When L12 ScPt3 is calculated with PBE0, the cell volume (Z = 1) is 62.60 Å³ and the volume per atom is 15.65 Å³.

When Bi2MnTe4 (space group C2/m) is calculated with r²SCAN+rVV10, the unit cell volume is 901.6 Å³ and the number of formula units Z is 4.

We ran DFT (r2SCAN) on Ti2Ta2PtC3 (space group P6_3/mmc) and found that its volume of the unit cell (Z = 2) is 195.4 Å³ and its volume per atom is 12.21 Å³.

We ran vdW-DF3-opt1 on Ca3LaFe4C4 (space group I4mm) and found that its unit-cell volume (Z = 2) is 379.8 Å³ and its volume per atom is 15.83 Å³.

When Sc2GeS (space group R-3m) is calculated with DFT-PBEsol, the cell volume V (hexagonal axes) is 223.7 Å³ and the number of formula units Z is 3.

We ran r²SCAN+D3(BJ) on InGaPAs (space group P3m1) and found that its conventional cell volume is 191.2 Å³, its number of formula units Z is 2 and its volume per atom is 23.90 Å³.

When layered Li2MnO3 (space group C2/m) is calculated with DFT (r2SCAN), the cell volume V (Z = 4) is 196.3 Å³ and the volume per atom is 8.180 Å³.

When Ni2PBr (space group P-6m2) is calculated with rev-vdW-DF2, the volume of the unit cell (12 atoms) is 220.3 Å³.

We ran GFN1-xTB (tight binding) on ordered Si0.5Sn0.5 (space group I-4m2) and found that its unit cell volume (4 atoms) is 75.63 Å³.

When Ga(CO3)F (space group P2/c) is calculated with r²SCAN+rVV10, the unit cell volume is 116.5 Å³ and the number of formula units Z is 2.

When Y3Co2B2N3 (space group I4/mmm) is calculated with DFT (r2SCAN), the conventional cell volume is 238.0 Å³ and the number of formula units Z is 2.

We ran r²SCAN+rVV10 on Rh2SnAs (space group P2_1) and found that its cell volume V (8 atoms) is 134.9 Å³.

When LaGaOSeS (space group P21/m) is calculated with DFT-PBEsol, the unit cell volume is 376.9 Å³ and the number of formula units Z is 4.

When AgCu2SbO4 (space group I-42m) is calculated with B1WC, the unit cell volume (Z = 2) is 213.6 Å³.

When MgGe4Te2 (space group R-3m) is calculated with r²SCAN+rVV10, the unit cell volume (hexagonal axes) is 549.8 Å³ and the number of atoms in the cell is 21.

When Lu5Si3O (space group I4/mcm) is calculated with DFT (r2SCAN), the cell volume V (Z = 4) is 731.5 Å³.

We ran PBE+D3(BJ) on Mo4S5Se3 (space group P3m1) and found that its unit-cell volume (12 atoms) is 217.7 Å³.

We ran PET-OMat-S+D3(BJ) (machine-learned potential) on HfS2 (space group P6_3mc) and found that its unit cell volume is 130.6 Å³ and its number of formula units Z is 2.

When ordered In0.5Al0.5N (space group R3m) is calculated with DFT-PBEsol, the volume of the conventional unit cell (hexagonal axes, 24 atoms) is 310.1 Å³.

When V2MoZrN4 (space group P-6m2) is calculated with vdW-DF3-opt1, the volume of the unit cell (Z = 1) is 78.56 Å³.

We ran DFT-PBEsol on CdBiS2Cl (space group Pnma) and found that its conventional cell volume (Z = 4) is 464.7 Å³ and its volume per atom is 23.23 Å³.

When NaNbO2 (space group P3m1) is calculated with DFT-PBE, the unit-cell volume (Z = 2) is 93.08 Å³ and the volume per atom is 11.63 Å³.

When Cr2NiCN (space group Cmc2_1) is calculated with DFT-PBEsol, the volume of the conventional unit cell is 171.0 Å³, the number of formula units Z is 4 and the volume per atom is 8.551 Å³.

When Sc5SbSe4 (space group Immm) is calculated with r²SCAN+rVV10, the conventional cell volume is 423.8 Å³, the number of atoms in the cell is 20 and the volume per atom is 21.19 Å³.

When Ba2LaNbO6 (space group C2/m) is calculated with MACE-MPA-0 (machine-learned potential), the cell volume (20 atoms) is 333.5 Å³.

We ran PET-OMat-S (machine-learned potential) on Ti3Mo2Al (space group P4/mmm) and found that its unit-cell volume (Z = 1) is 96.76 Å³ and its volume per atom is 16.13 Å³.

We ran PET-OMAD-S (machine-learned potential) on Mg2PtHg (space group P6_3/mmc) and found that its volume of the unit cell (8 atoms) is 153.3 Å³.

When LaRu2FeO6 (space group R3) is calculated with DFT-PBEsol, the cell volume (hexagonal axes, 30 atoms) is 338.9 Å³ and the volume per atom is 11.30 Å³.

We ran DFT (r2SCAN) on CuV6O15 (space group P1) and found that its volume of the conventional unit cell (44 atoms) is 524.5 Å³ and its volume per atom is 11.92 Å³.

We ran DFT (r2SCAN) on Cs2RbBr3 (space group P-3m1) and found that its cell volume V is 278.3 Å³, its number of formula units Z is 1 and its volume per atom is 46.38 Å³.

When Sr2AlGe3 (space group Fmmm) is calculated with DFT (r2SCAN), the unit cell volume (48 atoms) is 1225 Å³.

When ordered Cd0.5Mg0.5S0.5Se0.5 (space group Pmm2) is calculated with r²SCAN+rVV10, the unit-cell volume is 101.6 Å³ and the number of atoms in the cell is 4.